{"formula": "C12H4N2S2", "sg": "P-1", "xc": "r²SCAN+rVV10", "E_hull [meV atom⁻¹]": 380, "crystal binding energy relative to isolated atoms [eV atom⁻¹]": 5.61, "ρ [g/cc]": 1.67}
{"formula": "MgAgBaCl₆", "sg": "C2", "xc": "r²SCAN+rVV10", "E_hull [meV atom⁻¹]": 66, "crystal binding energy relative to isolated atoms [eV atom⁻¹]": 3.55, "ρ [g/cc]": 3.23}
{"formula": "Cu₂LiPSe₄", "sg": "I4̄2m", "xc": "DFT (r2SCAN)", "E_hull [meV atom⁻¹]": 8, "crystal binding energy relative to isolated atoms [eV atom⁻¹]": 3.30, "ρ [g/cc]": 4.70}
{"formula": "RbAuSiH6", "sg": "P1", "xc": "DFT (r2SCAN)", "E_hull [meV atom⁻¹]": 46, "crystal binding energy relative to isolated atoms [eV atom⁻¹]": 2.64, "ρ [g/cc]": 3.72, "spin-orbit-corrected formation energy per atom [eV atom⁻¹]": -0.095}